DFT results

We ran DFT-r2SCAN on Sm$_{2}$O$_{2}$Se in P$\bar{3}$m1 (at 600 K) and found that its phonon frequency below which 50% of the heat is carried is 79 cm^-1 and its phonon frequency below which 90% of the heat is carried is 133 cm^-1.